First-principles data

GGA-PBEsol run on TiZrHf2N4 (space group C2/m) finished: volume of the conventional unit cell = 176.7 Å³, number of atoms in the cell = 16, volume per atom = 11.05 Å³
GGA-PBEsol run on BaGe (space group Cmcm) finished: volume of the conventional unit cell (8 atoms) = 255.5 Å³
r²SCAN run on Al8CuSi7O28 (space group P1) finished: volume of the conventional unit cell = 470.8 Å³, number of atoms in the cell = 44, volume per atom = 10.70 Å³
r²SCAN run on SrIrCoSi2 (space group I-4m2) finished: volume of the conventional unit cell (Z = 2) = 172.7 Å³
HISS run on Zn2Pb3S4Te (space group R3m) finished: volume of the conventional unit cell (hexagonal axes, Z = 3) = 893.8 Å³, volume per atom = 29.79 Å³
GGA-PBE run on ZnHgS2 (space group P3m1) finished: volume of the conventional unit cell = 93.67 Å³, number of formula units Z = 1, volume per atom = 23.42 Å³
r²SCAN run on NiMn4Ta5 (space group P4/mmm) finished: volume of the conventional unit cell = 141.5 Å³, number of atoms in the cell = 10, volume per atom = 14.15 Å³
r2SCAN+rVV10 run on TlZnPuTe3 (space group Cmcm) finished: volume of the conventional unit cell = 777.4 Å³, number of formula units Z = 4
PET-MAD-S 1.6 (machine-learned potential) run on Hg2K (space group Imma) finished: volume of the conventional unit cell (12 atoms) = 380.2 Å³
B3LYP run on Au2S (space group Pn-3m) finished: volume of the conventional unit cell (6 atoms) = 157.6 Å³
r²SCAN run on CaSrNF (space group R3m) finished: volume of the conventional unit cell (hexagonal axes, 12 atoms) = 204.6 Å³, volume per atom = 17.05 Å³
HSE06 run on Sc8AsP3Te4 (space group R-3m) finished: volume of the conventional unit cell (hexagonal axes, 48 atoms) = 1051 Å³
r²SCAN run on CdCs2P2O7 (space group Pnma) finished: volume of the conventional unit cell = 908.2 Å³, number of formula units Z = 4, volume per atom = 18.92 Å³
PET-OMat-S (machine-learned potential) run on Al3Ga2InAs4Sb2 (space group Cm) finished: volume of the conventional unit cell (Z = 2) = 640.2 Å³, volume per atom = 26.68 Å³
GGA-PBEsol run on GaCdMg2Ba (space group I4mm) finished: volume of the conventional unit cell (Z = 2) = 266.9 Å³
optB88-vdW run on In2AsP (space group P-4m2) finished: volume of the conventional unit cell = 113.3 Å³, number of formula units Z = 1